Calculated properties

Ag3Ba2GeIn4 in P-4m2 was studied in DFT (r2SCAN), where its plasma frequency equals 4.09 eV, its rms Fermi velocity equals 5.60 ×10⁵ m/s, its resistivity times mean free path equals 17.4 ×10⁻¹⁶ Ω m², its lowest plasma frequency equals 2.61 eV, its highest plasma frequency equals 4.65 eV and its resistivity times mean free path along best axis equals 13.7 ×10⁻¹⁶ Ω m².

Within DFT (r2SCAN), LuY15O24 in C2 (remark: signs depend on the cell's orientation) is found to have a piezoelectric strain coefficient (d34) of -0.3 pC/N and a piezoelectric strain coefficient (d36) of 0.0 pC/N.

Within r²SCAN+rVV10, Ta-ended Ta2B (001) with a Li (110) overlayer is found to have a work of separation of 2.25 J/m², a work of adhesion (at most twice the metal's surface energy) of 1.10 J/m², a contact angle of 0 degrees and a spacing of 2.52 Å.

In4NiYb in Cmcm was studied in DFT (r2SCAN), where its resistivity times mean free path along worst axis equals 24.8 ×10⁻¹⁶ Ω m².

Within r²SCAN+rVV10, Y5Te2 in C2/c is found to have a cohesive energy of 4.64 eV/atom, a density of 5.41 g/cm³ and a formation energy with spin-orbit coupling of -0.818 eV/atom.

Within DFT (r2SCAN), the Be_Ga–Zr_Ga pair in monoclinic Ga2O3 is found to have a lowest energy found relative to the nearest pair (charge 0, 4.47 Å apart) of 0.36 eV.

O24P6Sb2TiV3 in P1 was studied in r²SCAN+U, where its magnetisation equals 0.17 T.

A dilute Zr impurity in Fe2P12W in Pbcn was studied in DFT (r2SCAN) (remark: it replaces W), where its heat of solution at saturation equals 0.70 eV and its change of volume equals 14.9 Å³ per solute atom.

FeSSe (101) in Pmn21 (top layer Se, then Fe, from the bulk band edges) was studied in hybrid DFT (HSE06), where its surface ionization energy equals 5.36 eV.

The point defect Ti_Pb in O12Pb4TiZr3 in I4mm was studied in the study of a defect (r²SCAN, against HSE06's band edges, with one trapped carrier's self-interaction removed), where its defect's formation energy in mid-gap, under the growth that favours it equals 0.50 eV.

Within HSE06 + spin-orbit coupling, conduction electrons in BeP2 in P41212 is found to have a highest power factor over relaxation time (300 K) of 8.4 ×10¹⁰ W/(m K² s), a highest power factor over relaxation time (600 K) of 17 ×10¹⁰ W/(m K² s) and a highest power factor over relaxation time (900 K) of 27 ×10¹⁰ W/(m K² s).

Within DFT (r2SCAN), BO2TeY in Cmc21 (at T = 300 K) is found to have a median speed (heat carriers) of 2.9 km/s.

Tl4VCl7 in C2/m was studied in r²SCAN+U+rVV10, where its sizes of spin moments (with spin-orbit coupling, V) equals 1.75 μB.

Within B3LYP+SOC, N6Sr in Fddd is found to have a theoretical smallest direct gap of 5.298 eV.

CFeLa in C2/m was studied in DFT (r2SCAN), where its mean Bader basin volume (La) equals 24.1 Å³, its mean Bader basin volume (Fe) equals 15.8 Å³ and its mean Bader basin volume (C) equals 12.8 Å³.

Within revTPSS, Ir2Y2Zn in Immm is found to have a volume of 19.6 Å³/atom.

Within r²SCAN+rVV10, Br3Cu2Rb in Cmcm is found to have a nearest neighbours (Cu–Br) of 2.41 Å and a nearest neighbours (Rb–Br) of 3.44 Å.

Within MS1, Au4AgBi in C2/m is found to have a density of states within about 0.2 eV of the Fermi level of 0.276 states/eV per atom.

Within r²SCAN+rVV10 with HSE06 band edges, the point defect Cr_Hg in zinc blende HgS (defect formation energy minimized over growth conditions) (remark: further charges may be stable) is found to have a formation energy with Fermi level in mid gap of 0.84 eV.

BaCaZn in P4/nmm was studied in DFT (r2SCAN), where its formation energy equals -0.14 eV/atom.

GePtSi in Pmn21 was studied in DFT (r2SCAN), where its lowest optical phonon at the zone centre (negative if imaginary) equals 85.20 cm⁻¹.

Within DFT (r2SCAN), CaAuCdIn in Cmc21 is found to have a volume of 23.4 Å³/atom.

AlFe2 in P-3m1 was studied in DFT (r2SCAN), where its magnetisation equals 1.51 T and its spin polarisation at Fermi level equals -16 %.

Within r²SCAN with HSE06 band edges, the point defect O_i in CdO2Zn in Pna21 is found to have a zero phonon line (electron capture at charge +1) of 0.84 eV, a mean phonon energy (electron capture at charge +1) of 91 meV and a classical barrier to nonradiative capture (electron capture at charge +1) of 0.00 eV.